Q: What does r2SCAN+U+rVV10 shifted to the HSE06 gap give for FeZnI4 [No. 82]?
A: The refractive index at long wavelengths is 2.06, the electronic permittivity is 4.26, the refractive index at 589 nm is 2.15, the birefringence at long wavelengths is 0.009, the birefringence at 589 nm is 0.006 and the Abbe number is 17.

Q: What does r2SCAN+U shifted to the HSE06 gap give for Ba5Co4MnO14 [P21]?
A: The refractive index at long wavelengths is 2.30, the electronic permittivity is 5.31, the refractive index at 589 nm is 2.54, the birefringence at long wavelengths is 0.109, the birefringence at 589 nm is 0.197 and the onset of direct absorption at 1 per μm is 1.90 eV.